Simulation summary

compound  symmetry  theory  result
tetragonal HfZn3  #123  DFT-LDA  conventional cell volume (Z = 1) 59.63 Å³
rhombohedral LiNbO3  #161  r²SCAN0  conventional cell volume (hexagonal axes, 30 atoms) 311.1 Å³; volume per atom 10.37 Å³
tetragonal Co8Ir  #139  r2SCAN meta-GGA  conventional cell volume 204.7 Å³; number of formula units Z 2
tetragonal Hf2As3S  #99  MACE-MPA-0 (machine-learned potential)  conventional cell volume (6 atoms) 111.9 Å³
trigonal Ga3AlAs2Sb2  #156  DFT-LDA  conventional cell volume 199.9 Å³; number of formula units Z 1
monoclinic Be2Zn2TeS3  #8  optPBE-vdW  conventional cell volume 310.2 Å³; number of formula units Z 2
monoclinic SnZrSe2Te2  #12  optB88-vdW  conventional cell volume (Z = 2) 364.8 Å³
Sr3Au9Ge2  Pnnm  r2SCAN meta-GGA  conventional cell volume (Z = 2) 605.9 Å³; volume per atom 21.64 Å³
orthorhombic MgZn2Te3  #36  r²SCAN+rVV10  conventional cell volume 716.2 Å³; number of formula units Z 4
hexagonal Hf2WB6  #191  r2SCAN meta-GGA  conventional cell volume (Z = 1) 85.23 Å³; volume per atom 9.470 Å³
cubic HfPdAgIn  #216  PET-OMAD-S (machine-learned potential)  conventional cell volume (16 atoms) 284.9 Å³; volume per atom 17.81 Å³
zinc-blende GaP  F-43m  DFT (PBEsol)  conventional cell volume (8 atoms) 160.6 Å³; volume per atom 20.08 Å³
hexagonal MoC  #194  DFT (PBEsol)  conventional cell volume 47.08 Å³; number of formula units Z 2
Ag2GeSiSe4  Pmn21  r²SCAN+rVV10  conventional cell volume (16 atoms) 392.6 Å³
orthorhombic Hg2SnGeAs4  #42  DFT (PBEsol)  conventional cell volume 857.2 Å³; number of formula units Z 4
monoclinic NbMoS4  #6  optB86b-vdW  conventional cell volume 110.3 Å³; number of atoms in the cell 6; volume per atom 18.38 Å³
tetragonal Zr12Sn2RuO28(AsO4)  #121  r2SCAN meta-GGA  conventional cell volume (Z = 2) 1078 Å³
monoclinic In4NSb2As  #6  SevenNet-l3i5 (machine-learned potential)  conventional cell volume 229.0 Å³; number of formula units Z 1
monoclinic Al6Se5S  #8  rev-vdW-DF2  conventional cell volume 589.3 Å³; number of formula units Z 2; volume per atom 24.55 Å³
cubic Ag3AsO4  #218  r2SCAN meta-GGA  conventional cell volume 232.0 Å³; number of atoms in the cell 16
L10 CoPd  -  MACE-MPA-0 (machine-learned potential)  conventional cell volume 26.81 Å³; number of formula units Z 1
ScZrSnC  P-3m1  vdW-DF-cx  conventional cell volume 143.4 Å³; number of formula units Z 2
monoclinic Ti(SeO3)2  #14  r2SCAN meta-GGA  conventional cell volume 254.3 Å³; number of atoms in the cell 18; volume per atom 14.13 Å³
monoclinic TaNbP2  #7  PET-OMat-S (machine-learned potential)  conventional cell volume 128.3 Å³; number of atoms in the cell 8